First-principles data

K2NaCuF6 (Fm-3m) by HISS -> unit cell volume 555.0 Å³, number of formula units Z 4, volume per atom 13.88 Å³
WVS2Se2 (P-6m2) by rev-vdW-DF2 -> unit cell volume 113.6 Å³, number of atoms in the cell 6
K3Bi3HfS8 (R-3m) by r2SCAN+rVV10 -> unit cell volume (hexagonal axes, 45 atoms) 1211 Å³
AtBr2Cl (Cmc21) by r2SCAN+D4 -> unit cell volume (Z = 4) 549.5 Å³
MgAg4Sn (F-43m) by MACE-MPA-0 (machine-learned potential) -> unit cell volume (Z = 4) 493.2 Å³, volume per atom 20.55 Å³
Pb4ZnSeTe4 (R3m) by DFT-PBEsol -> unit cell volume (hexagonal axes, Z = 3) 1163 Å³
Sc3Al (P63/mmc) by DFT (r2SCAN) -> unit cell volume (8 atoms) 174.0 Å³
HfZr2CN2 (P-3m1) by DFT-PBEsol -> unit cell volume 72.06 Å³, number of formula units Z 1
HfTa3N4 (C2/m) by DFT-PBEsol -> unit cell volume (Z = 2) 174.0 Å³
Ca2Fe9O13 (C2/m) by r2SCAN+U -> unit cell volume (48 atoms) 512.2 Å³
Mn3Fe2F12 (R-3) by r2SCAN+U -> unit cell volume (hexagonal axes) 651.8 Å³, number of formula units Z 3
TiCu2Si (P4/mmm) by DFT (r2SCAN) -> unit cell volume 51.94 Å³, number of formula units Z 1
La3LuS4TeSe (P1) by PET-OMAD-S (machine-learned potential) -> unit cell volume (10 atoms) 319.1 Å³, volume per atom 31.91 Å³
AlPO4 (I-42m) by rev-vdW-DF2 -> unit cell volume (12 atoms) 144.9 Å³
RbCuCoF6 (Cc) by r2SCAN+U -> unit cell volume 536.0 Å³, number of formula units Z 4
Ba24Sb7(BO3)8Cl (Cm) by HSEsol -> unit cell volume 3090 Å³, number of atoms in the cell 128, volume per atom 24.14 Å³
V3Cr2 (I4/mmm) by DFT-PBEsol -> unit cell volume (10 atoms) 121.2 Å³
MnP-type PdGe (Pnma) by DFT (r2SCAN) -> unit cell volume (Z = 4) 129.1 Å³
Ba4AsP (P4/mmm) by r2SCAN+SOC -> unit cell volume 234.0 Å³, number of formula units Z 1, volume per atom 39.00 Å³
eta-AuSn4 (Ccce) by DFT (r2SCAN) -> unit cell volume (Z = 4) 509.6 Å³, volume per atom 25.48 Å³
LaHCl2 (P63/mmc) by DFT (LDA) -> unit cell volume 169.6 Å³, number of formula units Z 2, volume per atom 21.20 Å³
CsRbBr2 (P-3m1) by MACE-MPA-0 (machine-learned potential) -> unit cell volume 187.9 Å³, number of atoms in the cell 4
Ga2AlAs3 (P3m1) by DFT-PBE -> unit cell volume (Z = 1) 142.0 Å³
TlSbTe2 (C2/m) by DFT-PBEsol (remark: doubtful: it relaxed to a cell whose proportions differ from the given one's by over 8%) -> unit cell volume (Z = 2) 259.3 Å³
MnP-type PdSn by DFT-PBEsol -> unit cell volume (Z = 4) 151.7 Å³
perovskite LaRhO3 by hybrid DFT (HSE06) -> unit cell volume (20 atoms) 246.6 Å³
KHBr2 (R-3m) by DFT-PBEsol -> unit cell volume (hexagonal axes) 430.4 Å³, number of formula units Z 3
zinc-blende CdTe (F-43m) by BLYP+D3(BJ)+SOC -> unit cell volume 276.2 Å³, number of atoms in the cell 8
LaFe2AlO6 (Imm2) by DFT (r2SCAN) -> unit cell volume 219.9 Å³, number of formula units Z 2
beta-LaSc3(BO3)4 (R32) by r2SCAN+U -> unit cell volume (hexagonal axes, 60 atoms) 667.8 Å³
Ga2TeSe4 (I4/m) by r2SCAN+rVV10 -> unit cell volume (14 atoms) 360.9 Å³, volume per atom 25.78 Å³
antiperovskite Sc3AlC (Pm-3m) by DFT (r2SCAN) -> unit cell volume 91.72 Å³, number of formula units Z 1